Simulation summary

With r2SCAN shifted to the HSE06 gap, we obtain for MnPdS4 (space group Imma) a calculated absorption threshold measured from the band-gap energy of 0.58 eV, a direct absorption edge (α = 10 μm⁻¹) of 1.40 eV, a direct contribution to the absorption coefficient at 589 nm of 52 per μm and a theoretical maximum power conversion efficiency of a 0.5 μm thick solar cell from direct absorption of 12.7 %.

With r2SCAN+rVV10 shifted to the HSE06 gap, we obtain for WBa5N5 (space group C2/m, #12) a calculated absorption threshold measured from the band-gap energy of 0.10 eV, a direct absorption edge (α = 10 μm⁻¹) of 0.66 eV, a direct contribution to the absorption coefficient at 589 nm of 9.7 per μm and a theoretical maximum power conversion efficiency of a 0.5 μm thick solar cell from direct absorption of 15.2 %.

With r2SCAN+rVV10 shifted to the HSE06 gap, we obtain for SnCa2S4 (space group Cmmm, #65) a calculated absorption threshold measured from the band-gap energy of 0.24 eV, a direct absorption edge (α = 10 μm⁻¹) of 3.47 eV, a direct contribution to the absorption coefficient at 589 nm of 0.19 per μm and a theoretical maximum power conversion efficiency of a 0.5 μm thick solar cell from direct absorption of 15.3 %.

Calculations on PtSe2 (space group R-3m, #166) with r2SCAN+rVV10 shifted to the HSE06 gap yield a calculated absorption threshold measured from the band-gap energy of 0.58 eV, a direct absorption edge (α = 10 μm⁻¹) of 1.84 eV, a direct contribution to the absorption coefficient at 589 nm of 35 per μm and a theoretical maximum power conversion efficiency of a 0.5 μm thick solar cell from direct absorption of 15.3 %.

Calculations on C14H12Br2N8O4Pd (space group P-1) with r2SCAN+rVV10 shifted to the HSE06 gap yield a calculated absorption threshold measured from the band-gap energy of 0.07 eV, a direct absorption edge (α = 10 μm⁻¹) of 3.84 eV, a direct contribution to the absorption coefficient at 589 nm of 0.00 per μm and a theoretical maximum power conversion efficiency of a 0.5 μm thick solar cell from direct absorption of 5.1 %.

With r2SCAN shifted to the HSE06 gap, we obtain for InAgF4 (space group P21/c, #14) a calculated absorption threshold measured from the band-gap energy of 0.90 eV, a direct absorption edge (α = 10 μm⁻¹) of 6.64 eV, a direct contribution to the absorption coefficient at 589 nm of 0.00 per μm and a theoretical maximum power conversion efficiency of a 0.5 μm thick solar cell from direct absorption of 2.4 %.

Calculations on SnScAuS3 (space group Pnma, #62) with r2SCAN shifted to the HSE06 gap yield a calculated absorption threshold measured from the band-gap energy of 1.06 eV, a direct absorption edge (α = 10 μm⁻¹) of 1.84 eV, a direct contribution to the absorption coefficient at 589 nm of 20 per μm and a theoretical maximum power conversion efficiency of a 0.5 μm thick solar cell from direct absorption of 6.5 %.

With r2SCAN+rVV10 shifted to the HSE06 gap, we obtain for CdZnTeSe (space group Cc) a calculated absorption threshold measured from the band-gap energy of 0.11 eV, a direct absorption edge (α = 10 μm⁻¹) of 3.11 eV, a direct contribution to the absorption coefficient at 589 nm of 3.2 per μm and a theoretical maximum power conversion efficiency of a 0.5 μm thick solar cell from direct absorption of 24.0 %.

With r2SCAN shifted to the HSE06 gap, we obtain for CoCe2RaS5 (space group I4/mcm, #140) a calculated absorption threshold measured from the band-gap energy of 0.00 eV, a direct absorption edge (α = 10 μm⁻¹) of 2.44 eV, a direct contribution to the absorption coefficient at 589 nm of 0.00 per μm and a theoretical maximum power conversion efficiency of a 0.5 μm thick solar cell from direct absorption of 14.5 %.

Calculations on Mo3SeBr7 (space group P3m1, #156) with r2SCAN+U+rVV10 shifted to the HSE06 gap yield a calculated absorption threshold measured from the band-gap energy of 0.67 eV, a direct absorption edge (α = 10 μm⁻¹) of 3.31 eV, a direct contribution to the absorption coefficient at 589 nm of 0.00 per μm and a theoretical maximum power conversion efficiency of a 0.5 μm thick solar cell from direct absorption of 5.9 %.

Calculations on LiBSe3 (space group P-1, #2) with r2SCAN shifted to the HSE06 gap yield a calculated absorption threshold measured from the band-gap energy of 0.67 eV, a direct absorption edge (α = 10 μm⁻¹) of 3.12 eV, a direct contribution to the absorption coefficient at 589 nm of 0.00 per μm and a theoretical maximum power conversion efficiency of a 0.5 μm thick solar cell from direct absorption of 4.2 %.

With r2SCAN+rVV10 shifted to the HSE06 gap, we obtain for Na2HfTe3 (space group C2/m) a calculated absorption threshold measured from the band-gap energy of 0.41 eV, a direct absorption edge (α = 10 μm⁻¹) of 2.08 eV, a direct contribution to the absorption coefficient at 589 nm of 12 per μm and a theoretical maximum power conversion efficiency of a 0.5 μm thick solar cell from direct absorption of 18.2 %.